Simulation summary

La₂SnS₅ (space group Pbam), point defect Sᵢ, under the most favorable growth conditions for the defect; r2SCAN with HSE06 band edges (remark: further charges may be stable); formation energy (charge 0, Fermi level at VBM): 2.07 eV
In₃SbSe₆ (space group P2₁/m), point defect V(Se), 2e site at (0.64, 0.25, 0.06), most favorable growth conditions for the defect; r2SCAN+rVV10 with HSE06 band edges (remark: further charges may be stable; By its imaginary polar vibration the perfect crystal would distort at 0 K, and these numbers are for the undistorted form); formation energy (charge +2, Fermi level at VBM): -0.73 eV; formation energy (charge 0, Fermi level at VBM): 0.36 eV
Cd4TeSe3 (space group R3m), interstitial H, in the growth that favours it most; r2SCAN+rVV10 with HSE06 band edges; formation energy (charge +1, Fermi level at VBM): 1.24 eV; formation energy (charge 0, Fermi level at VBM): 2.14 eV; formation energy (charge -1, Fermi level at VBM): 3.05 eV
YAG (yttrium aluminium garnet) (space group Ia3̄d), point defect Zr(Y), under the most favorable growth conditions for the defect; r2SCAN with HSE06 band edges; formation energy (charge +1, Fermi level at VBM): -4.19 eV; formation energy (charge 0, Fermi level at VBM): 0.79 eV; formation energy (charge -1, Fermi level at VBM): 6.95 eV